DFT results

We ran r²SCAN+rVV10 on C28H34 (No. 2) and found that its elastic constant (C24) is 5.9 GPa, its elastic constant (C25) is 4.4 GPa, its elastic constant (C26) is 3.5 GPa, its elastic constant (C34) is 5.9 GPa, its elastic constant (C35) is 2.6 GPa and its elastic constant (C36) is 4.8 GPa.
When La3YP4 (No. 13) is calculated with r²SCAN+rVV10, the elastic constant (C44) is 64.2 GPa, the elastic constant (C55) is 64.1 GPa, the elastic constant (C66) is 51.3 GPa, the elastic constant (C15) is -18.1 GPa, the elastic constant (C25) is 17.7 GPa and the elastic constant (C35) is 0.0 GPa.
When NiAgBi2 (No. 164) is calculated with r²SCAN, the elastic constant (C11) is 117 GPa, the elastic constant (C12) is 63.8 GPa, the elastic constant (C13) is 57.5 GPa, the elastic constant (C33) is 99.3 GPa, the elastic constant (C44) is 33.1 GPa and the elastic constant (C14) is 10.4 GPa.
We ran r²SCAN on CaRhP (No. 109) and found that its elastic constant (C11) is 154 GPa, its elastic constant (C12) is 60.3 GPa, its elastic constant (C13) is 90.4 GPa, its elastic constant (C33) is 204 GPa, its elastic constant (C44) is 37.3 GPa and its elastic constant (C66) is 34.8 GPa.
When MgNi2In2 (No. 164) is calculated with r²SCAN, the elastic constant (C11) is 149 GPa, the elastic constant (C12) is 62.6 GPa, the elastic constant (C13) is 60.4 GPa, the elastic constant (C33) is 225 GPa, the elastic constant (C44) is 50.2 GPa and the elastic constant (C14) is -1.6 GPa.
When MgHg2S3 (Cmc21) is calculated with r²SCAN+rVV10, the elastic constant (C11) is 81.5 GPa, the elastic constant (C12) is 52.2 GPa, the elastic constant (C13) is 45.4 GPa, the elastic constant (C22) is 82.0 GPa, the elastic constant (C23) is 46.6 GPa and the elastic constant (C33) is 96.1 GPa.
When TiWSi (No. 62) is calculated with r²SCAN, the elastic constant (C11) is 334 GPa, the elastic constant (C12) is 167 GPa, the elastic constant (C13) is 114 GPa, the elastic constant (C22) is 280 GPa, the elastic constant (C23) is 138 GPa and the elastic constant (C33) is 431 GPa.
We ran r²SCAN+U on Mn2Fe3V(PO4)6 (No. 146) and found that its elastic constant (C11) is 233 GPa, its elastic constant (C12) is 105 GPa, its elastic constant (C13) is 87.8 GPa, its elastic constant (C33) is 202 GPa, its elastic constant (C44) is 47.9 GPa and its elastic constant (C14) is -0.3 GPa.
When SrAg10Al2 (Fmmm) is calculated with r²SCAN, the elastic constant (C11) is 139 GPa, the elastic constant (C12) is 60.2 GPa, the elastic constant (C13) is 57.7 GPa, the elastic constant (C22) is 124 GPa, the elastic constant (C23) is 80.7 GPa and the elastic constant (C33) is 107 GPa.
We ran r²SCAN on ordered MgGe0.5Si0.5N2 (No. 31) and found that its elastic constant (C11) is 369 GPa, its elastic constant (C12) is 89.8 GPa, its elastic constant (C13) is 71.9 GPa, its elastic constant (C22) is 327 GPa, its elastic constant (C23) is 113 GPa and its elastic constant (C33) is 322 GPa.
We ran r²SCAN+rVV10 on ErHCl (No. 166) and found that its elastic constant (C11) is 108 GPa, its elastic constant (C12) is 45.0 GPa, its elastic constant (C13) is 12.7 GPa, its elastic constant (C33) is 42.8 GPa and its elastic constant (C14) is 6.1 GPa.
We ran r²SCAN on bertrandite (Be4Si2O7(OH)2) and found that its elastic constant (C44) is 95.8 GPa, its elastic constant (C55) is 59.3 GPa and its elastic constant (C66) is 64.8 GPa.
We ran r²SCAN on ScB3O6 (No. 5) and found that its elastic constant (C46) is -5.2 GPa.
When CaMg4Ga2 (No. 65) is calculated with r²SCAN, the elastic constant (C11) is 76.9 GPa, the elastic constant (C12) is 34.1 GPa, the elastic constant (C13) is 18.4 GPa, the elastic constant (C22) is 71.6 GPa, the elastic constant (C23) is 35.3 GPa and the elastic constant (C33) is 76.1 GPa.
When Sr3V2H2O5 (Immm) is calculated with r²SCAN, the elastic constant (C44) is 95.3 GPa, the elastic constant (C55) is 65.6 GPa and the elastic constant (C66) is 71.0 GPa.
When Rb2CuTaS4 (No. 70) is calculated with r²SCAN+rVV10, the elastic constant (C11) is 87.0 GPa, the elastic constant (C12) is 15.8 GPa, the elastic constant (C13) is 11.1 GPa, the elastic constant (C22) is 31.1 GPa, the elastic constant (C23) is 11.6 GPa and the elastic constant (C33) is 33.7 GPa.
When NbPt3 (No. 59) is calculated with r²SCAN, the elastic constant (C11) is 432 GPa, the elastic constant (C12) is 174 GPa, the elastic constant (C13) is 201 GPa, the elastic constant (C22) is 461 GPa, the elastic constant (C23) is 185 GPa and the elastic constant (C33) is 430 GPa.
We ran r²SCAN on CoZn2 (No. 63) and found that its elastic constant (C11) is 268 GPa, its elastic constant (C12) is 83.1 GPa, its elastic constant (C13) is 63.2 GPa, its elastic constant (C22) is 226 GPa, its elastic constant (C23) is 82.4 GPa and its elastic constant (C33) is 257 GPa.
When Sc4N3F2 (C2/m) is calculated with r²SCAN, the elastic constant (C46) is -10.1 GPa.
When Cu2Cr3TiSe8 (R-3m) is calculated with r²SCAN, the elastic constant (C11) is 125 GPa, the elastic constant (C12) is 62.8 GPa, the elastic constant (C13) is 58.0 GPa, the elastic constant (C33) is 115 GPa, the elastic constant (C44) is 29.0 GPa and the elastic constant (C14) is 1.5 GPa.
We ran r²SCAN on NiPd3S4 (No. 84) and found that its elastic constant (C16) is -18.4 GPa.
When CaZnAl (No. 12) is calculated with r²SCAN, the elastic constant (C44) is 42.0 GPa, the elastic constant (C55) is 31.8 GPa, the elastic constant (C66) is 43.8 GPa, the elastic constant (C15) is -1.1 GPa, the elastic constant (C25) is 9.3 GPa and the elastic constant (C35) is -4.0 GPa.
We ran r²SCAN on Y2NiCu3Ge4 (No. 115) and found that its elastic constant (C11) is 159 GPa, its elastic constant (C12) is 74.0 GPa, its elastic constant (C13) is 98.3 GPa, its elastic constant (C33) is 161 GPa, its elastic constant (C44) is 29.4 GPa and its elastic constant (C66) is 48.2 GPa.
When alpha-Pu2O3 is calculated with r²SCAN, the elastic constant (C11) is 173 GPa, the elastic constant (C12) is 101 GPa and the elastic constant (C44) is 52.1 GPa.
We ran r²SCAN on CoSi2 (No. 64) and found that its elastic constant (C11) is 336 GPa, its elastic constant (C12) is 131 GPa, its elastic constant (C13) is 130 GPa, its elastic constant (C22) is 339 GPa, its elastic constant (C23) is 125 GPa and its elastic constant (C33) is 339 GPa.
When MnCo3Si4 (R3) is calculated with r²SCAN, the elastic constant (C15) is 1.7 GPa.
When Al2CTe (No. 122) is calculated with r²SCAN, the elastic constant (C11) is 160 GPa, the elastic constant (C12) is 54.2 GPa, the elastic constant (C13) is 75.6 GPa, the elastic constant (C33) is 135 GPa, the elastic constant (C44) is 86.8 GPa and the elastic constant (C66) is 63.9 GPa.
We ran r²SCAN on ordered Mg2.5Zn0.5In (No. 139) and found that its elastic constant (C11) is 73.2 GPa, its elastic constant (C12) is 34.3 GPa, its elastic constant (C13) is 32.0 GPa, its elastic constant (C33) is 73.0 GPa, its elastic constant (C44) is 18.4 GPa and its elastic constant (C66) is 24.7 GPa.
We ran r²SCAN on HfTiON2 (No. 107) and found that its elastic constant (C11) is 211 GPa, its elastic constant (C12) is 159 GPa, its elastic constant (C13) is 129 GPa, its elastic constant (C33) is 273 GPa, its elastic constant (C44) is 23.4 GPa and its elastic constant (C66) is 144 GPa.
We ran r²SCAN on ScSi2 (No. 12) and found that its elastic constant (C11) is 208 GPa, its elastic constant (C12) is 60.3 GPa, its elastic constant (C13) is 44.2 GPa, its elastic constant (C22) is 194 GPa, its elastic constant (C23) is 81.5 GPa and its elastic constant (C33) is 133 GPa.
When Rh2PdSn4 (C2/m) is calculated with r²SCAN, the elastic constant (C46) is 5.4 GPa.
We ran r²SCAN on Ba(O2)2 (No. 14) and found that its elastic constant (C44) is 13.3 GPa, its elastic constant (C55) is 21.6 GPa, its elastic constant (C66) is 11.2 GPa, its elastic constant (C15) is 0.6 GPa, its elastic constant (C25) is 5.9 GPa and its elastic constant (C35) is 2.8 GPa.